* monoclinic Nb4Cr2Ge3C3 in C2/c, monoclinic: r2SCAN E_hull 38 meV per atom, E_coh per atom 5.99 eV/atom, density of states at the Fermi energy 0.44 per eV per atom, unrenormalised electronic heat capacity coefficient 12.5 mJ/(mol K²), crystallographic density Dx 7.50 g/cc
* Y4Sb3Te in Pmmm: r2SCAN+rVV10 E_hull 2 meV per atom, E_coh per atom 5.02 eV/atom, density of states at the Fermi energy 0.25 per eV per atom, unrenormalised electronic heat capacity coefficient 4.64 mJ/(mol K²), crystallographic density Dx 5.99 g/cc, ΔEf with SOC -1.485 eV/atom
* tetragonal Nb4VSi3 in I4/mcm, tetragonal: r2SCAN E_hull 10 meV per atom, E_coh per atom 6.26 eV/atom, density of states at the Fermi energy 0.41 per eV per atom, unrenormalised electronic heat capacity coefficient 7.68 mJ/(mol K²), crystallographic density Dx 6.87 g/cc
* rhombohedral In3SnO6 in R-3, rhombohedral: r2SCAN E_hull 107 meV per atom, E_coh per atom 4.45 eV/atom, density of states at the Fermi energy 0.09 per eV per atom, unrenormalised electronic heat capacity coefficient 2.0 mJ/(mol K²), crystallographic density Dx 6.88 g/cc, ΔEf with SOC -1.697 eV/atom
* monoclinic FeIr2 in C2/m, monoclinic: r2SCAN E_hull 50 meV per atom, E_coh per atom 6.40 eV/atom, density of states at the Fermi energy 0.70 per eV per atom, unrenormalised electronic heat capacity coefficient 4.92 mJ/(mol K²), crystallographic density Dx 17.95 g/cc, ΔEf with SOC -0.096 eV/atom
* cubic Ca3MgO in Pm-3m, cubic: r2SCAN E_hull 84 meV per atom, E_coh per atom 3.40 eV/atom, density of states at the Fermi energy 0.52 per eV per atom, unrenormalised electronic heat capacity coefficient 6.15 mJ/(mol K²), crystallographic density Dx 2.19 g/cc
* orthorhombic Y3Pt4Ga4 in Immm, orthorhombic: r2SCAN E_hull 20 meV per atom, E_coh per atom 5.34 eV/atom, density of states at the Fermi energy 0.53 per eV per atom, unrenormalised electronic heat capacity coefficient 13.8 mJ/(mol K²), crystallographic density Dx 10.59 g/cc, ΔEf with SOC -1.105 eV/atom
* orthorhombic CoNi14Ru in Amm2, orthorhombic: r2SCAN E_hull 48 meV per atom, E_coh per atom 4.72 eV/atom, density of states at the Fermi energy 1.06 per eV per atom, unrenormalised electronic heat capacity coefficient 40.2 mJ/(mol K²), crystallographic density Dx 9.42 g/cc
* hexagonal La3CoTe in P63/m, hexagonal: r2SCAN+rVV10 E_hull 50 meV per atom, E_coh per atom 4.76 eV/atom, density of states at the Fermi energy 0.63 per eV per atom, unrenormalised electronic heat capacity coefficient 7.35 mJ/(mol K²), crystallographic density Dx 6.99 g/cc, ΔEf with SOC -0.722 eV/atom
* Ag3Cu2F7 in I4/mmm: r2SCAN E_hull 51 meV per atom, E_coh per atom 3.34 eV/atom, density of states at the Fermi energy 0.15 per eV per atom, unrenormalised electronic heat capacity coefficient 4.3 mJ/(mol K²), crystallographic density Dx 6.20 g/cc
* tetragonal HfCu2Si2 in I4/mmm, tetragonal: r2SCAN E_hull 21 meV per atom, E_coh per atom 5.09 eV/atom, density of states at the Fermi energy 0.21 per eV per atom, unrenormalised electronic heat capacity coefficient 2.45 mJ/(mol K²), crystallographic density Dx 8.57 g/cc, ΔEf with SOC -0.393 eV/atom
* orthorhombic Na3SrEu2Sb2As in Amm2, orthorhombic: r2SCAN+rVV10 E_hull 26 meV per atom, E_coh per atom 3.10 eV/atom, density of states at the Fermi energy 0.015 per eV per atom, unrenormalised electronic heat capacity coefficient 0.36 mJ/(mol K²), crystallographic density Dx 4.94 g/cc, ΔEf with SOC -1.007 eV/atom